{"compound": "Co₄CuAgAl₄", "space_group": "Pm", "method": "HISS", "remark": "doubtful: the cell isn't fully relaxed", "volume [Å^3/atom]": 14}
{"compound": "BaAs₂Se₄", "space_group": "Cc", "method": "r²SCAN+rVV10", "elastic stiffness constant C44 [GPa]": 12.3, "elastic stiffness constant C55 [GPa]": 10.5, "elastic stiffness constant C66 [GPa]": 8.5, "elastic stiffness constant C15 [GPa]": 1.4, "elastic stiffness constant C25 [GPa]": 1.7, "elastic stiffness constant C35 [GPa]": 2.1}
{"compound": "V₇Mo₃Cr₂", "space_group": "I4/mmm", "method": "r2SCAN", "vanadium 3d density of states at the Fermi energy per eV per vanadium atom": 0.98, "molybdenum 4d density of states at the Fermi energy per eV per molybdenum atom": 0.43, "chromium 3d density of states at the Fermi energy per eV per chromium atom": 0.96}
{"compound": "TiVMo₁₄", "space_group": "Cmmm", "method": "r2SCAN", "real part of the dielectric function at 633 nm": -2.1, "imaginary relative permittivity (2nk) at 633 nm": 30}
{"compound": "Ca₅Ga₃", "space_group": "I4/mcm", "method": "r2SCAN", "direction-averaged coefficient of linear thermal expansion (CLTE) at 300 K [ppm/K]": 18.1, "coefficient of thermal expansion at 300 K in the full quasiharmonic approximation [ppm/K]": 19.6, "Grüneisen parameter γ at 300 K": 1.26, "thermal pressure slope α_V·K_T at 300 K [MPa/K]": 1.8, "relative volume increase due to zero-point motion [% of volume]": 0.51, "volume V at T = 300 K [Å^3/atom]": 29.65}
{"compound": "BiSb3S6", "space_group": "P21/m", "method": "r²SCAN+rVV10", "Bi-site V_zz [×10²¹ V/m²]": 5.86, "Bi-site field-gradient asymmetry parameter": 0.09, "modulus of the bismuth nuclear quadrupole coupling e²Qq/h [MHz]": 59.8, "maximum bismuth nuclear quadrupole resonance (NQR) frequency [MHz]": 9.97}
{"compound": "C₇H₆N₂S", "space_group": "P2₁/m", "method": "HSE06", "calculated smallest valence-to-conduction band separation at the same k-point [eV]": 4.21, "calculated fundamental gap including spin–orbit effects [eV]": 4.16}
{"compound": "ErBO3", "space_group": "C2/c", "method": "r2SCAN", "Fröhlich electron-phonon coupling parameter for holes": 6.37, "mean energy of the longitudinal polar phonons [meV]": 71}
{"compound": "SrY₂Te₄", "space_group": "Cmcm", "method": "r²SCAN+rVV10", "average electron effective mass [m0]": 0.47}
{"compound": "(111) Ta surface", "space_group": "Pm3̄n", "expt.": "Ta (Im-3m): mean surface energy 2.5 J/m² (solid at melting point)", "method": "r²SCAN+rVV10", "surface energy per unit area [J/m²]": 3.1}
{"compound": "La₂Ni₅Ga₄", "space_group": "Fmmm", "method": "r2SCAN", "volume [Å^3/atom]": 17}
{"compound": "Sr₈Cu₁₆O₁₅Se", "space_group": "Fmm2", "method": "HSE06", "volume [Å^3/atom]": 15}
{"compound": "Hf₂Ni₂Ir₄B", "space_group": "I4/mmm", "method": "r2SCAN", "modulus of the nickel nuclear quadrupole coupling e²Qq/h [MHz]": 7.59, "maximum nickel nuclear quadrupole resonance (NQR) frequency [MHz]": 3.80, "B-site V_zz [×10²¹ V/m²]": 0.69, "B-site field-gradient asymmetry parameter": 0.00, "modulus of the boron nuclear quadrupole coupling e²Qq/h [MHz]": 0.672, "maximum boron nuclear quadrupole resonance (NQR) frequency [MHz]": 0.336}
{"compound": "Zr₄MnBi", "space_group": "Pnma", "method": "r2SCAN", "zirconium 4d density of states at the Fermi energy per eV per zirconium atom": 0.67, "manganese 3d density of states at the Fermi energy per eV per manganese atom": 0.32, "bismuth 6s density of states at the Fermi energy per eV per bismuth atom": 0.009, "bismuth 6p density of states at the Fermi energy per eV per bismuth atom": 0.068}
{"compound": "Ca2Ir4ZnGe3", "space_group": "P-4m2", "system": "neutral Ir vacancy (site 3 of 3), 30-atom cell", "method": "BEEF-vdW", "DOS within ~0.4 eV of E_F [states/eV per atom]": 0.391}
{"compound": "Ba₃NiO₅", "space_group": "I4/mcm", "method": "r²SCAN+U", "volume [Å^3/atom]": 17}
{"compound": "Pd₃P₂S₈", "space_group": "P3̄m1", "system": "V_Pd (q = 0), at the Pd-rich extreme", "method": "r²SCAN+rVV10", "net moment change [μB]": 0.0}
{"compound": "Ru₂MoNiAl₄", "space_group": "P4mm", "method": "PBEsol", "calculated band-gap energy [eV]": 0.0}
{"compound": "β-Ga2O3", "space_group": "C2/m", "system": "S on O's site", "method": "HSE06", "remark": "S_O(+4) may not be converged; the host may rearrange around S_O(+4)", "charge-state transition level (4+/2+) referenced to the VBM [eV]": 1.18, "charge-state transition level (4+/2+) under the CBM [eV]": 3.00}
{"compound": "K2CuTaSe4", "space_group": "Fddd", "method": "r²SCAN+rVV10", "average electron effective mass [m0]": 1.90}
{"compound": "TaPt₆Al", "space_group": "P4/mmm", "method": "r2SCAN", "tantalum 5d density of states at the Fermi energy per eV per tantalum atom": 0.050, "platinum 5d density of states at the Fermi energy per eV per platinum atom": 0.18, "aluminum 3p density of states at the Fermi energy per eV per aluminum atom": 0.092}
{"compound": "Sc₄Co₂In₅", "space_group": "P2/m", "method": "r2SCAN", "μ_0M_s [T]": 0.051, "spin polarisation at the Fermi level [%]": 3}
{"compound": "non-crystalline YTaTiOx (Y:Ta:Ti = 39:36:25)", "method": "r²SCAN+rVV10", "remark": "a learned potential made the glass", "mass density [g/cm^3]": 6.21}
{"compound": "In₄P₃Bi", "space_group": "P4̄3m", "system": "cell parameters taken from In₄As₃Bi", "method": "AM05", "wavenumber of the lowest-lying optical phonon at the Brillouin zone centre (negative if imaginary) [1/cm]": 51.96}
{"compound": "Ca₂Ir₂Zn₃", "space_group": "C2/m", "method": "r2SCAN", "elastic stiffness constant C11 [GPa]": 97.8, "elastic stiffness constant C12 [GPa]": 35.1, "elastic stiffness constant C13 [GPa]": 37.6, "elastic stiffness constant C22 [GPa]": 155, "elastic stiffness constant C23 [GPa]": 89.2, "elastic stiffness constant C33 [GPa]": 114}
{"compound": "Ba3BiSc2O9", "space_group": "P-3m1", "method": "r2SCAN", "occupation n_5p per Ba atom": 5.9, "barycentre of the filled part of the Ba 5p band referenced to the Fermi energy [eV]": -10.48, "occupation n_6s per Bi atom": 0.9, "barycentre of the filled part of the Bi 6s band referenced to the Fermi energy [eV]": -8.51, "occupation n_6p per Bi atom": 1.1, "barycentre of the filled part of the Bi 6p band referenced to the Fermi energy [eV]": -3.96}
{"compound": "Mo2FeB2", "space_group": "Immm", "method": "r2SCAN", "imaginary dielectric function ε_2 (interband only) at 3 eV": 19, "imaginary dielectric function ε_2 (interband only) at 5 eV": 13}
{"compound": "CaPd₄Sn₂", "space_group": "I4/mcm", "method": "r2SCAN", "elastic stiffness constant C11 [GPa]": 141, "elastic stiffness constant C12 [GPa]": 92.6, "elastic stiffness constant C13 [GPa]": 102, "elastic stiffness constant C33 [GPa]": 169, "elastic stiffness constant C44 [GPa]": 33.8, "elastic stiffness constant C66 [GPa]": 11.2}
{"compound": "ICl3", "space_group": "P-1", "method": "HSE06+BSE", "binding energy of the first direct exciton [eV]": 1.514}
{"compound": "CoMoO₃(SeO₃)·H₂O", "space_group": "P1̄", "method": "r²SCAN+U", "H a-axis RMS displacement at 298 K [Å]": 0.157, "square root of the b-axis mean-square displacement of H at 298 K [Å]": 0.171, "rms thermal displacement of H atoms parallel to c at 298 K [Å]": 0.179, "Se a-axis RMS displacement at 298 K [Å]": 0.086, "square root of the b-axis mean-square displacement of Se at 298 K [Å]": 0.087, "rms thermal displacement of Se atoms parallel to c at 298 K [Å]": 0.085}
{"compound": "La2Pt3Ag3", "space_group": "Amm2", "system": "+1.2% biaxial strain in the (001) plane", "method": "r2SCAN", "calculated band-gap energy [eV]": 0.0}
{"compound": "CoNi₃Cu₂", "space_group": "P3̄m1", "method": "r2SCAN", "worst-axis resistivity scaling figure of merit ρ_0 × λ [×10⁻¹⁶ Ω m²]": 9.69, "spin polarization of the current [%]": 65}